Simulation summary

rutile HfO2 [P42/mnm] by GGA-PBE -> volume of the unit cell 75.13 Å³, number of atoms in the cell 6
TlSrLuO$_4$ [Pnma, no. 62] by r2SCAN+rVV10 -> volume of the unit cell 392.6 Å³, number of atoms in the cell 28
ordered Hg$_{0.5}$Zn$_{0.5}$O [P3m1, no. 156] by SevenNet-l3i5 (machine-learned potential) -> volume of the unit cell 60.83 Å³, number of atoms in the cell 4
Hf$_3$SnSi$_2$Ge$_2$O$_{16}$ [Pmm2, no. 25] by MACE-MPA-0 (machine-learned potential) -> volume of the unit cell (24 atoms) 256.1 Å³, volume per atom 10.67 Å³
MgSnPAs [R3m, no. 160] by PET-MAD-S 1.6 (machine-learned potential) -> volume of the unit cell (hexagonal axes) 317.8 Å³, number of formula units Z 3
Sr$_4$O$_3$F$_2$ [C2/m, no. 12] by GGA-PBEsol -> volume of the unit cell (Z = 2) 334.2 Å³
CoNi$_3$Pt$_4$ [R$\bar{3}$m, no. 166] by r²SCAN -> volume of the unit cell (hexagonal axes) 322.1 Å³, number of atoms in the cell 24
CsAlF$_4$ [P4/mbm, no. 127] by r2SCAN+rVV10 -> volume of the unit cell (Z = 2) 175.9 Å³
Be$_3$Ga [P$\bar{6}$m2, no. 187] by r²SCAN -> volume of the unit cell 44.40 Å³, number of atoms in the cell 4
bcc Li by r2SCAN+D3(BJ) -> volume of the unit cell 40.53 Å³, number of atoms in the cell 2, volume per atom 20.27 Å³
rhombohedral ZnIn$_2$S$_4$ by LDA+U -> volume of the unit cell (hexagonal axes) 453.9 Å³, number of formula units Z 3, volume per atom 21.61 Å³
Zr$_5$Mo [C2/m, no. 12] by GGA-PBEsol -> volume of the unit cell (Z = 2) 250.1 Å³
LaIrGa$_3$ [I4mm, no. 107] by DFT-LDA -> volume of the unit cell 189.4 Å³, number of atoms in the cell 10
BAl$_2$As$_2$Sb [I$\bar{4}$m2, no. 119] by GGA-PBEsol -> volume of the unit cell (12 atoms) 258.2 Å³
Cs$_3$BiCl$_6$ [Fm$\bar{3}$m, no. 225] by PBE+D3(BJ) -> volume of the unit cell 1671 Å³, number of atoms in the cell 40, volume per atom 41.77 Å³
PbHfO$_2$S [P4/mmm, no. 123] by PET-OMat-S (machine-learned potential) -> volume of the unit cell 88.38 Å³, number of formula units Z 1, volume per atom 17.68 Å³
NiAl$_6$TiO$_{12}$ [R3, no. 146] by r²SCAN -> volume of the unit cell (hexagonal axes) 531.6 Å³, number of atoms in the cell 60
LaCdCr$_3$O$_7$ [Cmm2, no. 35] by PBE+U -> volume of the unit cell 681.6 Å³, number of atoms in the cell 48
MgFeNi2C [#123] by GGA-PBEsol -> volume of the unit cell (Z = 1) 52.98 Å³, volume per atom 10.60 Å³
HfZrV6N8 [Fmmm] by GFN1-xTB (tight binding) -> volume of the unit cell (64 atoms) 554.3 Å³
NaNbO$_3$ [R3m, no. 160] by GGA-PBEsol -> volume of the unit cell (hexagonal axes) 186.3 Å³, number of atoms in the cell 15
geikielite (MgTiO$_3$) by GGA-PBEsol -> volume of the unit cell (hexagonal axes) 306.5 Å³, number of formula units Z 6, volume per atom 10.22 Å³
ordered Zr$_{0.5}$Ti$_{0.5}$NiSi [R3m, no. 160] by OFR2 -> volume of the unit cell (hexagonal axes) 270.9 Å³, number of atoms in the cell 18
Ga$_3$AsP$_2$ [Cmc2$_1$, no. 36] by GGA-PBEsol -> volume of the unit cell 501.6 Å³, number of formula units Z 4